In4GaAsSb4 (space group R3m) by PET-OMat-S (machine-learned potential) → unit cell volume (hexagonal axes) 1016 Å³, number of formula units Z 3
AgSc2InTe4 (space group Cmcm, orthorhombic) by r²SCAN+rVV10 → unit cell volume (32 atoms) 907.2 Å³, volume per atom 28.35 Å³